Calculated properties

Hg2MgZn7Se2Te8 (space group Cm); PET-OMat-S (machine-learned potential); modulus of rigidity (Hill average) 18.10 GPa; Young's modulus (Voigt–Reuss–Hill average) 47.19 GPa; highest Γ-point phonon frequency of the simulation cell 244.6 1/cm; energy of mixing ΔE_mix (reference states: HgZn₄SeTe₄ and HgMg₄SeTe₄, both in space group R3m) -12.81 meV/atom; Poisson's ratio ν_H in the Hill approximation 0.304; polycrystalline longitudinal elastic wave velocity v_l 3.360 km s⁻¹
Rh₃Co₄Ag (space group Cm); PET-OMat-S (machine-learned potential); modulus of rigidity (Hill average) 73.49 GPa; Young's modulus (Voigt–Reuss–Hill average) 194.0 GPa; Poisson's ratio ν_H in the Hill approximation 0.320; polycrystalline longitudinal elastic wave velocity v_l 5.179 km s⁻¹; speed of sound (shear waves, polycrystal) 2.663 km s⁻¹; elastic Debye temperature θ_D 377.0 K